Computed values

Q: What does SevenNet-0 (machine-learned potential) give for a neutral Mg-on-Ca antisite (next to 3 Ag, 6 Ca and 5 Mg) in Ca3Mg2Ag (C2/m) (36-atom cell, from the pure elements)?
A: The formation enthalpy is 0.42 eV.

Task: estimate the r2SCAN result for Li6Mn5SbO12 (C2/m).
Answer: net spin moment 0.92 μB per atom